Computed values

According to r²SCAN+rVV10, P42/mnm SnO2(100) on P42/mnm MgF2(110) has a work of separation (WoS) of 0.65 J/m^2, a closest atomic contact across the interface of 1.97 Å and an interface dipole potential of -0.20 eV.

According to r²SCAN+rVV10, the WO3(−101) (monoclinic tungsten trioxide type)/Ag(111) interface (remark: this method failed a lab check: a work of adhesion's change between two substrates) has an interfacial cleavage energy of 0.660 J/m^2, a metal–substrate work of adhesion Wa (not exceeding 2σ_metal) of 0.658 J/m^2 and a wetting angle θ of 118 degrees.

According to r²SCAN+rVV10, Ni(111) on LiGaO2(010) (β-NaFeO2 structure) (remark: this method failed a lab check: a work of adhesion's change between two substrates) has an interfacial cleavage energy of 1.60 J/m^2, a metal–substrate work of adhesion Wa (not exceeding 2σ_metal) of 1.60 J/m^2 and a wetting angle θ of 111 degrees.

According to r²SCAN+rVV10, hexagonal AgCoO2(0001) on orthorhombic NdGaO3(110) has a work of separation (WoS) of 1.80 J/m^2, a closest atomic contact across the interface of 2.09 Å and an interface dipole potential of 0.201 eV.

According to r²SCAN+rVV10, tetragonal AlInAs2(112) [zincblende (110)] on tetragonal InGaP2(100) [zincblende (110)], coincidence cell 3 has an interfacial separation energy per unit area of 1.79 J/m^2, a minimum atom–atom separation across the interface of 2.37 Å and an interface dipole energy of -0.27 eV.

At the r²SCAN+rVV10 level, cubic RbCl(100) on cubic Ge(100) shows a work of separation (WoS) of 0.273 J/m^2, a closest atomic contact across the interface of 2.49 Å and an interface dipole potential of -1.34 eV.

At the r²SCAN+rVV10 level, orthorhombic BaH2(011) on rhombohedral Ba3As2O8(01-15) shows a work of separation (WoS) of 0.86 J/m^2, a closest atomic contact across the interface of 2.52 Å and an interface dipole potential of 0.03 eV.

At the r²SCAN+rVV10 level, Fdd2 Au2O3(010) on I-4 InPS4(100) shows a work of separation (WoS) of 1.26 J/m^2, a closest atomic contact across the interface of 1.60 Å and an interface dipole potential of 0.15 eV.

According to r²SCAN+rVV10, the Al-terminated Nb2AlC(0001) (211 MAX type)/Cu(111) interface (remark: this method failed its lab check) has an interfacial cleavage energy of 3.51 J/m^2, a metal–substrate work of adhesion Wa (not exceeding 2σ_metal) of 3.51 J/m^2 and a wetting angle θ of 27 degrees.

According to r²SCAN+rVV10, trigonal ZrS2(0001) on cubic SnTe(100) has a work of separation (WoS) of 0.38 J/m^2, a closest atomic contact across the interface of 3.26 Å and an interface dipole potential of 1.02 eV.

At the r²SCAN+rVV10 level, hexagonal NbB2(10-11) on orthorhombic PdSe2(001) (remark: this method failed a lab check: work of separation) shows a work of separation (WoS) of 1.07 J/m^2.

According to r²SCAN+rVV10, cubic GaP(111)B on rhombohedral YOF(0001) has a work of separation (WoS) of 0.501 J/m^2, a closest atomic contact across the interface of 1.92 Å and an interface dipole potential of 0.662 eV.

According to r²SCAN+rVV10, P63/mmc Pm(0001) on Cmcm Hf3AlN(001) has a work of separation (WoS) of 2.67 J/m^2, a closest atomic contact across the interface of 2.98 Å and a contact potential difference Φ(Pm) − Φ(Hf3AlN) of -0.63 eV.

At the r²SCAN+rVV10 level, antiperovskite Ti3InN(111) on α-BiTaO4(010) (remark: this method failed a lab check: work of separation) shows a work of separation (WoS) of 2.08 J/m^2.

According to r²SCAN+rVV10, P-3m1 MgO2H2(0001) on R-3m Sb2Te3(0001) has a work of separation (WoS) of 0.22 J/m^2, a closest atomic contact across the interface of 2.61 Å and an interface dipole potential of -0.20 eV.

At the r²SCAN+rVV10 level, tetragonal CuAlSe2(110) on cubic BP(110) shows a work of separation (WoS) of 0.98 J/m^2, a closest atomic contact across the interface of 2.06 Å and an interface dipole potential of -0.59 eV.

At the r²SCAN+rVV10 level, monoclinic Zn2V2O7(110) on hexagonal AlN(10-10) shows a work of separation (WoS) of 1.89 J/m^2, a closest atomic contact across the interface of 1.83 Å and an interface dipole potential of -0.261 eV.

At the r²SCAN+rVV10 level, fcc Pb(111) on trigonal MgI2(0001) (remark: this method failed a lab check: work of separation) shows a work of separation (WoS) of 0.245 J/m^2.

According to r²SCAN+rVV10, CaCu5-type ThIr5(0001) on rhombohedral InSe(0001) (remark: this method failed a lab check: work of separation) has a work of separation (WoS) of 1.33 J/m^2.

According to r²SCAN+rVV10, hexagonal Be(0001) on cementite-type Cr3C(010) has a work of separation (WoS) of 4.70 J/m^2, a closest atomic contact across the interface of 2.10 Å and a contact potential difference Φ(Be) − Φ(Cr3C) of 0.717 eV.

At the r²SCAN+rVV10 level, Pm-3m CoGa(110) on Cm AlGa3N4(010) [wurtzite (11-20)] (remark: this method failed a lab check: work of separation) shows a work of separation (WoS) of 1.61 J/m^2.

At the r²SCAN+rVV10 level, Fm-3m RbBr(100) on Fm-3m MgS(100) shows a work of separation (WoS) of 0.240 J/m^2, a closest atomic contact across the interface of 2.85 Å and an interface dipole potential of -0.887 eV.

According to r²SCAN+rVV10, the Ti-terminated Ti2SC(0001) (211 MAX type)/NiAl(110) interface has an interfacial cleavage energy of 3.98 J/m^2, a metal–substrate work of adhesion Wa (not exceeding 2σ_metal) of 3.98 J/m^2, a wetting angle θ of 6.99 degrees and an interlayer distance at the interface of 2.31 Å.

According to r²SCAN+rVV10, orthorhombic LaCrO3(001) on cubic LaAlO3(110) has a work of separation (WoS) of 3.87 J/m^2, a closest atomic contact across the interface of 1.89 Å and an interface dipole potential of 0.03 eV.